DFT results

Q: What does DFT-LDA give for O<sub>7</sub>Sc<sub>2</sub>SiTi [Cm]?
A: The conventional cell volume (Z = 2) is 262.1 Å³.

Task: estimate the r²SCAN result for N<sub>2</sub>NaTa [R-3m].
Answer: conventional cell volume (hexagonal axes, Z = 3) 142.7 Å³

Q: What does DFT-LDA give for bcc Ti?
A: The conventional cell volume (2 atoms) is 31.79 Å³.

Q: What does GGA-PBEsol give for CaO<sub>10</sub>Si<sub>4</sub>Sr [P1]?
A: The conventional cell volume is 166.1 Å³ and the number of formula units Z is 1.